DFT results

compound & method & remark & thermal conductivity k at 300 K [W m⁻¹ K⁻¹] & electronic thermal conductivity κ$_{e}$ at T = 300 K [W m⁻¹ K⁻¹] & lattice component of the thermal conductivity at 300 K [W m⁻¹ K⁻¹] \\
\hline
amorphous W60B40 & r²SCAN & a learned potential made the glass; this method failed its lab check & 4.90 & 4.36 & 0.54 \\